[r2SCAN] chalcopyrite GaAs₀.₅P₀.₅: C_v(50 K) = 11.0 J/(mol K), C_v(100 K) = 25.4 J/(mol K), C_v(200 K) = 40.0 J/(mol K), C_v(298 K) = 44.8 J/(mol K), C_v(600 K) = 48.6 J/(mol K), C_v(1000 K) = 49.4 J/(mol K)